Calculated properties

## rhombohedral H2S2Y3 (space group R-3m, #166)
DFT-r2SCAN results
cell volume V (hexagonal axes): 359.1 Å³
number of formula units Z: 3

## Zr4CdSnC2 (space group P-6m2)
DFT (LDA) results
cell volume V (Z = 1): 139.0 Å³

## monoclinic Cr2NbSe6 (space group C2/m, #12)
rev-vdW-DF2 results
cell volume V: 370.2 Å³
number of formula units Z: 2
volume per atom: 20.57 Å³

## chalcopyrite CuInSe2
PET-OMAD-S (machine-learned potential) results
cell volume V (Z = 4): 385.4 Å³

## NaCaN (space group P42/mmc)
DFT-r2SCAN results
cell volume V: 111.2 Å³
number of atoms in the cell: 6

## LiBaAgTe2 (space group I-4m2)
r²SCANh results
cell volume V: 292.2 Å³
number of atoms in the cell: 10

## Li3TiV2O6 (space group C2/m)
r²SCAN+U results
cell volume V: 216.7 Å³
number of atoms in the cell: 24

## tetragonal NbSi4Ti4V (space group P4/m, #83)
DFT-r2SCAN results
cell volume V: 149.3 Å³
number of formula units Z: 1
volume per atom: 14.93 Å³